First-principles data

## trigonal RbTlPuF₆ (P-31c)
r2SCAN+U results
volume of the unit cell (18 atoms): 374.6 Å³

## tetragonal CaAg₂Se₄ (I4₁/a)
r2SCAN+D3(BJ) results
unit cell volume (28 atoms): 669.5 Å³